First-principles data

At the r2SCAN+rVV10 with HSE06 band edges level, Pm-3m HfIr3(110) on Cc Cu2GeSe3(010) (remark: this method failed a lab check: a barrier's change between two metals on one substrate) shows a φBn of -0.03 eV and a φBp of 0.51 eV.

According to r2SCAN with HSE06 band edges, RhO2 on a 3C-SiC(110) substrate (remark: this method failed its lab check) has a φBn of 0.87 eV and a φBp of 1.35 eV.

At the r2SCAN with HSE06 band edges level, CoSi2 on an AlGaSb2(001) substrate (remark: this method failed a lab check: a barrier's change between two contacts on one III–V crystal; this method failed a lab check: a barrier's change between two nitrides or other such compounds on Si or Ge) shows a φBn of 0.488 eV and a φBp of 0.359 eV.

According to r2SCAN+rVV10 with HSE06 band edges, Pbcn W2C(101) on P-3m1 CaZn2As2(0001) (remark: this method failed a lab check: a barrier's change between two metals on one substrate) has a φBn of 0.83 eV and a φBp of 0.38 eV.

At the r2SCAN with hybrid band edges level, amorphous SiO2 on InP (remark: a learned potential made the glass; this method failed its lab check) shows an electron tunneling barrier of 4.368 eV and a hole tunneling barrier of 4.132 eV.

According to r2SCAN+rVV10 with HSE06 band edges, P42/mnm IrO2(101) on Pmc21 AlInN2(110) [wurtzite (10-10)] (remark: this method failed a lab check: a barrier's change between two metals on one substrate) has a φBn of 1.42 eV and a φBp of 1.09 eV.

At the r2SCAN+rVV10 with HSE06 band edges level, the Ni(100)/1L SnO junction (remark: this method failed a lab check: a barrier's change between two contacts, against spectra) shows a φBn of 1.811 eV and a φBp of 2.177 eV.

At the r2SCAN with HSE06 band edges level, Nb3Ge on Ge(111) shows a φBn of 0.255 eV and a φBp of 0.398 eV.

According to r2SCAN+rVV10 with HSE06 band edges, tetragonal TaO2(100)/columbite MgNb2O6(100) (remark: this method failed a lab check: a barrier's change between two metals on one substrate) has a φBn of 0.67 eV and a φBp of 4.51 eV.

According to r2SCAN with HSE06 band edges, V2AlC on an AlP(110) substrate (remark: this method failed its lab check) has a φBn of 0.44 eV and a φBp of 1.82 eV.

According to r2SCAN with HSE06 band edges, VPt2 on β-Ga2O3(100) (remark: this method failed its lab check) has a φBn of 0.72 eV and a φBp of 3.46 eV.

At the r2SCAN+rVV10 with HSE06 band edges level, rock-salt TbTe(100)/tetragonal AlGaAs2(100) [zincblende (110)] (remark: this method failed a lab check: a barrier's change between two metals on one substrate; 4f levels left out) shows a φBn of 1.01 eV and a φBp of 0.738 eV.

At the r2SCAN meta-GGA level, Bi substituting for Si at the type-B NiSi2(111)/Si(111) interface (1.95×10¹⁴ per cm²) (remark: a nearly equal site gives another shift; an idealized interface; this method failed its lab check) shows an n-type Schottky barrier height of 0.34 eV and a p-type SBH of 0.44 eV.

At the r2SCAN+rVV10 with HSE06 band edges level, fcc Pt(100)/rhombohedral Ba2NF(10-14) (remark: this method failed a lab check: a barrier's change between two metals on one substrate) shows a φBn of 1.24 eV and a φBp of 0.59 eV.

At the r2SCAN with HSE06 band edges level, Ag on an InGaAs2(001) substrate (remark: this method failed a lab check: a barrier's change between two contacts on one III–V crystal; this method failed a lab check: a barrier's change between two nitrides or other such compounds on Si or Ge) shows a φBn of 0.0582 eV and a φBp of 0.461 eV.

At the r2SCAN with HSE06 band edges level, Ta2B on a 6H-SiC(000-1) substrate (remark: this method failed its lab check) shows a φBn of 1.13 eV and a φBp of 1.78 eV.

According to r2SCAN+rVV10 with HSE06 band edges, tetragonal WSi2(101)/cubic InAs(110) (remark: this method failed a lab check: a barrier's change between two metals on one substrate) has a φBn of -0.72 eV and a φBp of 1.01 eV.

At the r2SCAN with hybrid band edges level, the a-BeHfO3/4H-SiC interface (remark: a learned potential made the glass; this method failed a lab check: barrier for electrons) shows an electron tunneling barrier of 1.177 eV.

According to r2SCAN with HSE06 band edges, Y5Si3 on a Si(001) substrate has a φBn of 0.168 eV and a φBp of 0.951 eV.

According to r2SCAN+rVV10 with HSE06 band edges, cubic TiN(100)/pyrite-type RuSe2(100) (remark: this method failed a lab check: a barrier's change between two metals on one substrate) has a φBn of 0.300 eV and a φBp of 0.927 eV.

At the r2SCAN with HSE06 band edges level, RuGa on an α-Ga2O3(0001) substrate (remark: this method failed its lab check) shows a φBn of 0.84 eV and a φBp of 3.79 eV.